Crystal; Symmetry; Method; Average static dielectric constant; Mean polar optical phonon energy [meV]; Average phonon energy [meV]
Cd3ZnS4; P-43m; r2SCAN; 9.1; 37; 22